First-principles data

Zr4GaC2 (P63/mmc, #194) by r2SCAN => total magnetic moment per formula unit 0.00 μB
CeIr2 (Fd-3m, #227) by OFR2 => total magnetic moment per formula unit 0.00 μB
TaWSe4 (P-3m1, #164) by r2SCAN+D4 => total magnetic moment per formula unit 0.00 μB
HgZn2Cl6 (C222, #21) by r2SCAN+rVV10 => total magnetic moment per formula unit 0.00 μB
Na2Te2O7 (Imma) by r2SCAN => total magnetic moment per formula unit 0.00 μB
Pd2Cu3Zn4In (Cmmm, #65) by r2SCAN => total magnetic moment per formula unit 0.00 μB
PbFeMoO5 (P-1, #2) by PBE+U (remark: another spin order may be lower) => total magnetic moment per formula unit 4.0 μB
Co2Li11 (I-43m, #217) by PBE (remark: not the ground state) => total magnetic moment per formula unit 2.00 μB
NaLi2BeAlS4 (C2/m) by r2SCANh => total magnetic moment per formula unit 0.00 μB
TiNbO3N (Imm2, #44) by r2SCAN => total magnetic moment per formula unit 0.00 μB
VO (P63/mmc) by PBE+U => total magnetic moment per formula unit 0.00 μB
Ba6PdSb2 (P-62m, #189) by r2SCAN+rVV10 => total magnetic moment per formula unit 0.28 μB
La2Co3 (Cmce, #64) by PBEsol (remark: other calculations of this phase find no net moment) => total magnetic moment per formula unit 1.72 μB
Na2UTiS4 (P2/m, #10) by r2SCAN => total magnetic moment per formula unit 0.00 μB
MnNbP2 (P-3m1, #164) by PBE (remark: another spin order may be lower) => total magnetic moment per formula unit 1.76 μB
Fe3V2SbO12 (Cc) by r2SCAN+U => total magnetic moment per formula unit 0.00 μB
VRuFe2 (P4/mmm, #123) by revTPSS (remark: doubtful; another spin order may be lower) => total magnetic moment per formula unit 2.63 μB
Ti5MoN6 (P-3m1, #164) by r2SCAN => total magnetic moment per formula unit 0.00 μB
Ta2OsB2 (P4/mbm, #127) by PBE => total magnetic moment per formula unit 0.00 μB
Ba2Fe2O7 (R3m, #160) by r2SCAN (remark: the magnetic order is undecided) => total magnetic moment per formula unit 0.00 μB
SnF2 (Pbcn, #60) by r2SCAN => total magnetic moment per formula unit 0.00 μB
CrPd4Au (Pmmm) by AM05 (remark: other calculations of this phase find no net moment) => total magnetic moment per formula unit 3.02 μB
MoCoZn2 (P4/mmm, #123) by WC (remark: another spin order may be lower) => total magnetic moment per formula unit 1.61 μB
marcasite-type OsSb2 by r2SCAN+rVV10 => total magnetic moment per formula unit 0.00 μB